Calculated properties

formula, symmetry, case, theory, (S²σ/τ)_max at T = 300 K [×10¹⁰ W/(m K² s)], (S²σ/τ)_max at T = 600 K [×10¹⁰ W/(m K² s)], (S²σ/τ)_max at T = 900 K [×10¹⁰ W/(m K² s)]
BPS4, "I222, No. 23", holes, HSE06+SOC, 14, 29, 40